Calculated properties

| compound | space group | method | result |
|---|---|---|---|
| HfTiP | Pnma | r2SCAN | spontaneous magnetization 0.049 T; spin polarization P at the Fermi energy -36 % |
| BaFeNpO$_{5}$ | C2/c | r²SCAN+U | spontaneous magnetization 0.45 T |
| SrCa4La | P4/mmm | r2SCAN | spontaneous magnetization 0.087 T; spin polarization P at the Fermi energy -17 % |
| Fe$_{2}$Pd$_{8}$Ge | C2/m | r2SCAN | spontaneous magnetization 0.61 T; spin polarization P at the Fermi energy -42 % |
| MgMnV$_{4}$O$_{12}$ | P1 | r²SCAN+U | spontaneous magnetization 0.30 T |
| LaNi$_{10}$Si$_{2}$ | Immm | r2SCAN | spontaneous magnetization 0.11 T; spin polarization P at the Fermi energy -37 % |
| La6Ga2Al | Immm | r2SCAN | spontaneous magnetization 0.026 T; spin polarization P at the Fermi energy 3 % |
| Ac4RhO7 | C2/m | r2SCAN | spontaneous magnetization 0.057 T; spin polarization P at the Fermi energy -100 % |
| CrCoAs$_{2}$ | Pmn2$_{1}$ | r2SCAN | spontaneous magnetization 0.65 T; spin polarization P at the Fermi energy 42 % |
| CeSCl | P2$_{1}$/c | r²SCAN+rVV10 | spontaneous magnetization 0.14 T |
| Zr$_{2}$CuZn$_{2}$ | C2/m | r2SCAN | spontaneous magnetization 0.072 T; spin polarization P at the Fermi energy -13 % |
| La3Ni | P21/m | r2SCAN | spontaneous magnetization 0.030 T; spin polarization P at the Fermi energy 12 % |